Simulation summary

GGA-PBEsol run on rhombohedral CoAu2AgIn2 (R3m) (remark: doubtful: it relaxed to a cell whose proportions differ from the given one's by over 8%) finished: volume of the conventional unit cell (hexagonal axes) = 364.7 Å³, number of atoms in the cell = 18, volume per atom = 20.26 Å³
HSEsol run on tetragonal CaPb7Al16Te32 (I422) finished: volume of the conventional unit cell (112 atoms) = 3466 Å³
r²SCAN run on TiHfCAs (P4/mmm) finished: volume of the conventional unit cell = 61.45 Å³, number of formula units Z = 1
GGA-PBEsol run on ZrSiO4 (P4/nbm) finished: volume of the conventional unit cell = 116.2 Å³, number of atoms in the cell = 12
r2SCAN+U run on orthorhombic Na3MnO4 (Pmn21) finished: volume of the conventional unit cell = 232.6 Å³, number of atoms in the cell = 16
r²SCAN run on LiGeNO (Pmmn) finished: volume of the conventional unit cell = 69.25 Å³, number of formula units Z = 2
r²SCAN run on hexagonal Mg3AgGa2Al3 (P-62m) finished: volume of the conventional unit cell (9 atoms) = 164.4 Å³, volume per atom = 18.26 Å³
r²SCAN run on hexagonal Hf5Sb4 (P63/mcm) finished: volume of the conventional unit cell (Z = 2) = 389.0 Å³
DFT-LDA run on cubic Co4Mn3Fe (Im-3m) finished: volume of the conventional unit cell (16 atoms) = 171.1 Å³, volume per atom = 10.69 Å³
PET-OMAD-S (machine-learned potential) run on Y3PAs2 (I4/mmm) finished: volume of the conventional unit cell = 278.5 Å³, number of formula units Z = 2
PBEsol+D3 run on monoclinic KIn3F4 (Pm) finished: volume of the conventional unit cell = 147.8 Å³, number of atoms in the cell = 8, volume per atom = 18.48 Å³
SevenNet-0 (machine-learned potential) run on tetragonal Fe6GaGe (P4/mmm) finished: volume of the conventional unit cell = 97.09 Å³, number of atoms in the cell = 8
r2SCAN+U run on triclinic Cs2PbCo3F12 (P-1) finished: volume of the conventional unit cell = 293.4 Å³, number of atoms in the cell = 18
r2SCAN+rVV10 run on monoclinic Ba2PbPaS6 (P21/c) finished: volume of the conventional unit cell = 559.2 Å³, number of formula units Z = 2, volume per atom = 27.96 Å³
HSE run on trigonal Hg4STe3 (P3m1) finished: volume of the conventional unit cell = 264.4 Å³, number of formula units Z = 1
r²SCAN run on MgPt6Cu (Fm-3m) finished: volume of the conventional unit cell (32 atoms) = 473.9 Å³